Calculated properties

| crystal | symmetry | method | result |
|---|---|---|---|
| Tl3AsO3 | P63, #173 | DFT-HSE06 | unit-cell volume (Z = 2) 362.9 Å³; volume per atom 25.92 Å³ |
| B2NP | P3m1, #156 | MACE-MPA-0 (machine-learned potential) | volume of the conventional unit cell 36.26 Å³; number of formula units Z 1 |
| monoclinic Sm2Mo3O12 | - | DFT-r2SCAN | unit cell volume (Z = 4) 950.6 Å³ |
| CuZr2Sb3 | P-4m2, #115 | PET-OMAD-S (machine-learned potential) | conventional cell volume (Z = 1) 128.5 Å³ |